Simulation summary

| Crystal | Space group | Functional | Cell volume V (Z = 4) [Å³] |
|---|---|---|---|
| RuO2 (ruthenium(IV) oxide) | I41/amd | DFT (PBE) | 147.6 |